We ran LDA on Ge2N2O (space group Imm2) and found that its conventional cell volume (10 atoms) is 136.0 Å³ and its volume per atom is 13.60 Å³.

We ran r2SCAN+rVV10 on the yttrium copper selenide YCuSe2 (space group P3m1) and found that its conventional cell volume is 91.00 Å³ and its number of atoms in the cell is 4.

We ran r2SCAN on GeIn2N4Zn (space group Pmn2_1) and found that its conventional cell volume (Z = 2) is 213.9 Å³ and its volume per atom is 13.37 Å³.

We ran GFN1-xTB (tight binding) on CGe2Si (space group R3m) and found that its conventional cell volume (hexagonal axes) is 218.5 Å³ and its number of formula units Z is 3.

We ran r2SCAN on the thorium iron phosphide ThFe4P2 (space group Pnnm) and found that its conventional cell volume (42 atoms) is 608.2 Å³.

When the Mg-Cu-In compound MgCu5In2 (space group P4/mmm) is calculated with r2SCAN, the conventional cell volume (Z = 1) is 117.8 Å³.

When BrCl3Cs2Ge (space group I4mm) is calculated with LDA, the conventional cell volume is 446.3 Å³, the number of atoms in the cell is 14 and the volume per atom is 31.88 Å³.

We ran r2SCAN on YTaNb2O6 (space group C2221) and found that its conventional cell volume (Z = 4) is 509.6 Å³.

We ran r2SCAN on Ni5PdSbTe2 (space group I4mm) and found that its conventional cell volume is 291.1 Å³, its number of formula units Z is 2 and its volume per atom is 16.17 Å³.

When the Ta-Os-Ru compound Ta12Os3Ru (space group I4/mmm) is calculated with PET-OMat-S (machine-learned potential), the conventional cell volume is 549.3 Å³, the number of formula units Z is 2 and the volume per atom is 17.17 Å³.

When the hafnium cobalt silicide HfCo2Si2 (space group I4/mmm) is calculated with r2SCAN, the conventional cell volume (Z = 2) is 130.7 Å³ and the volume per atom is 13.07 Å³.

When F4Xe (space group I4/m) is calculated with r2SCAN+D3(BJ), the conventional cell volume (Z = 2) is 155.8 Å³.